{"formula": "Rb2KMoO3F3", "sg": "R3", "xc": "DFT-r2SCAN", "density [g/cm³]": 3.83, "energy above competing phases [meV/atom]": -19, "cohesive energy [eV/atom]": 4.60, "experiment": "Rb2KMoO3F3 (phase not stated): density 3.81 g/cm³ (298 K)"}
{"formula": "HgNpO4", "sg": "Cmmm", "xc": "DFT-r2SCAN", "density [g/cm³]": 8.99, "cohesive energy [eV/atom]": 4.82}
{"formula": "AgNbO3", "sg": "Pnma", "xc": "DFT-r2SCAN", "density [g/cm³]": 6.75, "energy above competing phases [meV/atom]": 18, "cohesive energy [eV/atom]": 5.64, "experiment": "AgNbO3 (perovskite type): density 6.782 g/cm³ (X-ray cell volume)"}
{"formula": "Rb4S3", "sg": "Pmmm", "xc": "r2SCAN+rVV10", "density [g/cm³]": 2.64, "energy above competing phases [meV/atom]": 87, "cohesive energy [eV/atom]": 2.86}